DFT results

cubic AlZnAuSc in F-43m; DFT (r2SCAN); unit cell volume (Z = 4): 269.4 Å³; volume per atom: 16.84 Å³
Hf3NbPd2 in P4mm; r²SCAN+rVV10; unit cell volume (Z = 1): 111.9 Å³; volume per atom: 18.65 Å³
triclinic Mn2AgCl8 in P-1; r²SCAN+U+rVV10; unit cell volume: 260.3 Å³; number of formula units Z: 1; volume per atom: 23.66 Å³
cubic Mo2TaTi in Fm-3m; PET-OMAD-S (machine-learned potential); unit cell volume (Z = 4): 253.4 Å³
orthorhombic Fe5Si3 in Cmmm; DFT (r2SCAN); unit cell volume: 166.9 Å³; number of formula units Z: 2
Na2HgSiS4 in I-4; r²SCAN+rVV10; unit cell volume (16 atoms): 380.2 Å³
Y2FeB in R3m; r²SCAN+rVV10; unit cell volume (hexagonal axes, 12 atoms): 243.5 Å³
NaAgBrCl in P-6m2; r²SCAN+rVV10; unit cell volume (Z = 1): 109.4 Å³
orthorhombic ZnSr2Sb2 in Ibam; DFT (r2SCAN); unit cell volume: 641.1 Å³; number of atoms in the cell: 20
tetragonal CaSrGe in P4/nmm; optPBE-vdW; unit cell volume (6 atoms): 190.7 Å³
D0c AlPt3; BEEF-vdW; unit cell volume: 245.2 Å³; number of formula units Z: 4
monoclinic VTi2O6 in C2/m; r²SCAN+rVV10; unit cell volume: 402.1 Å³; number of formula units Z: 4
tetragonal In2AuTi in P4/mmm; LAK; unit cell volume (Z = 1): 80.84 Å³
orthorhombic WTa in Cmmm; SCAN; unit cell volume: 65.42 Å³; number of formula units Z: 2
KIn2CSb in P4mm; DFT (r2SCAN); unit cell volume (Z = 1): 141.2 Å³; volume per atom: 28.24 Å³
tetragonal Zr4HfN4 in I4/m; PET-OMat-S (machine-learned potential); unit cell volume (18 atoms): 241.5 Å³